First-principles data

At the rSCAN level, Al2AuAgS4 in I-4, no. 82 shows a volume of the conventional unit cell (Z = 2) of 334.4 Å³.